Calculations on Nb2V5Mo4 (P-1) with DFT (r2SCAN) yield an average Bader volume per Nb atom of 16.4 Å³, an average Bader volume per V atom of 12.4 Å³ and an average Bader volume per Mo atom of 17.4 Å³. Calculations on Cs4AcPa3O12 (Im-3m, #229) with DFT (r2SCAN) yield an average Bader volume per Cs atom of 29.7 Å³, an average Bader volume per Ac atom of 21.2 Å³, an average Bader volume per Pa atom of 15.7 Å³ and an average Bader volume per O atom of 15.2 Å³. With r2SCAN+U, we obtain for NiMn15O32 (R-3m, #166) an average Bader volume per Ni atom of 6.8 Å³, an average Bader volume per Mn atom of 6.8 Å³ and an average Bader volume per O atom of 13.0 Å³. With r2SCAN+U, we obtain for CaCrF6 (Fm-3m) an average Bader volume per Ca atom of 12.0 Å³, an average Bader volume per Cr atom of 6.3 Å³ and an average Bader volume per F atom of 16.4 Å³. With r2SCAN+U, we obtain for LuWO4 (P2/c, #13) an average Bader volume per Lu atom of 11.3 Å³, an average Bader volume per W atom of 10.3 Å³ and an average Bader volume per O atom of 12.3 Å³. With DFT (r2SCAN), we obtain for Fe6CoRh (Cmmm, #65) an average Bader volume per Fe atom of 11.3 Å³, an average Bader volume per Co atom of 12.1 Å³ and an average Bader volume per Rh atom of 16.4 Å³. Calculations on LuRhO3 perovskite with DFT (r2SCAN) yield an average Bader volume per Lu atom of 11.3 Å³, an average Bader volume per Rh atom of 11.5 Å³ and an average Bader volume per O atom of 10.8 Å³. Calculations on La2Pt4CuSn3 (P-4m2, #115) with DFT (r2SCAN) yield an average Bader volume per La atom of 22.5 Å³, an average Bader volume per Pt atom of 25.1 Å³, an average Bader volume per Cu atom of 14.5 Å³ and an average Bader volume per Sn atom of 19.2 Å³. With DFT (r2SCAN), we obtain for Ba2SrMg9 (R-3m, #166) an average Bader volume per Ba atom of 33.4 Å³, an average Bader volume per Sr atom of 25.1 Å³ and an average Bader volume per Mg atom of 31.2 Å³. With DFT (r2SCAN), we obtain for Mn2RhSi (I-4m2, #119) an average Bader volume per Mn atom of 10.8 Å³, an average Bader volume per Rh atom of 17.0 Å³ and an average Bader volume per Si atom of 14.2 Å³. Calculations on MgPd2In4 (R-3m, #166) with DFT (r2SCAN) yield an average Bader volume per Mg atom of 8.7 Å³, an average Bader volume per Pd atom of 24.3 Å³ and an average Bader volume per In atom of 25.5 Å³. Calculations on Ca3CoRhO6 (P-1, #2) with r2SCAN+U yield an average Bader volume per Ca atom of 11.4 Å³, an average Bader volume per Co atom of 10.3 Å³, an average Bader volume per Rh atom of 10.1 Å³ and an average Bader volume per O atom of 12.7 Å³. Calculations on TlCrBr3 (Pm-3m) with r2SCAN+U+rVV10 yield an average Bader volume per Tl atom of 32.2 Å³, an average Bader volume per Cr atom of 11.6 Å³ and an average Bader volume per Br atom of 32.3 Å³. Calculations on C16H6CuN8 (P-1, #2) with r2SCAN+rVV10 yield an average Bader volume per Cu atom of 12.8 Å³, an average Bader volume per C atom of 9.8 Å³, an average Bader volume per N atom of 20.8 Å³ and an average Bader volume per H atom of 6.0 Å³. With DFT (r2SCAN), we obtain for La3Ni2Cu4 (C2/m, #12) an average Bader volume per La atom of 22.4 Å³, an average Bader volume per Ni atom of 19.2 Å³ and an average Bader volume per Cu atom of 18.8 Å³. With DFT (r2SCAN), we obtain for Sc4Rh2CuIn (R-3m, #166) an average Bader volume per Sc atom of 11.1 Å³, an average Bader volume per Rh atom of 27.3 Å³, an average Bader volume per Cu atom of 20.1 Å³ and an average Bader volume per In atom of 25.4 Å³.